{"formula": "triclinic C26H40O2", "sg": "P-1", "xc": "r2SCAN+SOC", "valence-band spin splitting [meV]": 0.00, "α (VB spin splitting) [eV Å]": 0.00, "conduction-electron spin splitting [meV]": 0.00, "k-linear conduction-band spin-splitting coefficient [eV Å]": 0.00}
{"formula": "triclinic C6H9IS3", "sg": "P-1", "xc": "r2SCAN+SOC", "valence-band spin splitting [meV]": 0.00, "α (VB spin splitting) [eV Å]": 0.00, "conduction-electron spin splitting [meV]": 0.00, "k-linear conduction-band spin-splitting coefficient [eV Å]": 0.00}
{"formula": "orthorhombic ThLiRbS3", "sg": "Cmcm", "xc": "r2SCAN+SOC", "valence-band spin splitting [meV]": 0.00, "α (VB spin splitting) [eV Å]": 0.00, "conduction-electron spin splitting [meV]": 0.00, "k-linear conduction-band spin-splitting coefficient [eV Å]": 0.00}
{"formula": "monoclinic Al2CaBr8", "sg": "C2/m", "xc": "r2SCAN+SOC", "valence-band spin splitting [meV]": 0.00, "α (VB spin splitting) [eV Å]": 0.00, "conduction-electron spin splitting [meV]": 0.00, "k-linear conduction-band spin-splitting coefficient [eV Å]": 0.00}
{"formula": "hexagonal Y2O2S", "sg": "P-3m1", "xc": "r2SCAN+SOC", "valence-band spin splitting [meV]": 0.00, "α (VB spin splitting) [eV Å]": 0.00, "conduction-electron spin splitting [meV]": 0.00, "k-linear conduction-band spin-splitting coefficient [eV Å]": 0.00}
{"formula": "LaBiO3", "sg": "P21/m", "xc": "r2SCAN+SOC", "valence-band spin splitting [meV]": 0.00, "α (VB spin splitting) [eV Å]": 0.00, "conduction-electron spin splitting [meV]": 0.00, "k-linear conduction-band spin-splitting coefficient [eV Å]": 0.00}
{"formula": "Sr3CaF8", "sg": "I4/mmm", "xc": "r2SCAN+SOC", "valence-band spin splitting [meV]": 0.00, "α (VB spin splitting) [eV Å]": 0.00, "conduction-electron spin splitting [meV]": 0.00, "k-linear conduction-band spin-splitting coefficient [eV Å]": 0.00}
{"formula": "Na2HPO3·5H2O", "sg": "Pmn21", "xc": "r2SCAN+SOC", "valence-band spin splitting [meV]": 0.00, "conduction-electron spin splitting [meV]": 0.00}
{"formula": "tetragonal C10H4Cl8N2Zn", "sg": "P42nm", "xc": "r2SCAN+SOC", "valence-band spin splitting [meV]": 0.00, "conduction-electron spin splitting [meV]": 0.00}
{"formula": "monoclinic C10H8Cl2I2N2Pt", "sg": "C2/c", "xc": "r2SCAN+SOC", "valence-band spin splitting [meV]": 0.00, "α (VB spin splitting) [eV Å]": 0.00, "conduction-electron spin splitting [meV]": 0.00, "k-linear conduction-band spin-splitting coefficient [eV Å]": 0.00}
{"formula": "monoclinic WRb2O2F4", "sg": "C2/m", "xc": "r2SCAN+SOC", "valence-band spin splitting [meV]": 0.00, "α (VB spin splitting) [eV Å]": 0.00, "conduction-electron spin splitting [meV]": 0.00, "k-linear conduction-band spin-splitting coefficient [eV Å]": 0.00}
{"formula": "C16H14MnN3O4", "sg": "P-1", "xc": "r2SCAN+SOC", "valence-band spin splitting [meV]": 0.00, "α (VB spin splitting) [eV Å]": 0.00, "conduction-electron spin splitting [meV]": 0.00, "k-linear conduction-band spin-splitting coefficient [eV Å]": 0.00}
{"formula": "tetragonal BiSr2Ba2SbO", "sg": "I4mm", "xc": "r2SCAN+SOC", "valence-band spin splitting [meV]": 0.00, "conduction-electron spin splitting [meV]": 0.00}
{"formula": "triclinic C25H28N2O12S2", "sg": "P1", "xc": "r2SCAN+SOC", "valence-band spin splitting [meV]": 0.00, "conduction-electron spin splitting [meV]": 0.00}
{"formula": "tetragonal Li2Cs2TeSe", "sg": "P4mm", "xc": "r2SCAN+SOC", "valence-band spin splitting [meV]": 0.00, "conduction-electron spin splitting [meV]": 0.00}
{"formula": "monoclinic AgRb2Cs3Cl6", "sg": "C2/m", "xc": "r2SCAN+SOC", "valence-band spin splitting [meV]": 0.00, "α (VB spin splitting) [eV Å]": 0.00, "conduction-electron spin splitting [meV]": 0.00, "k-linear conduction-band spin-splitting coefficient [eV Å]": 0.00}